Ga5InTe3Se3 in Cm, biaxially strained by -0.5% in the (001) plane by DFT-r2SCAN -> calculated minimum direct band gap 1.359 eV